Computed values

Within PBEsol, with HSE06's band energies, LiErCl4 (P2/c) is found to have a momentum relaxation time of electrons of 4 fs, an electron mobility from full matrix elements, along the best axis of 6 cm²/(V s), a size of the Seebeck coefficient with 10¹⁸ electrons per cm³, by that model of 560 μV/K, an electrons' density-of-states mass on HSE06's bands of 2.38 mₑ and a weighted electron mobility, the mobility times the density-of-states mass to the power 3/2 of 15 cm²/(V s).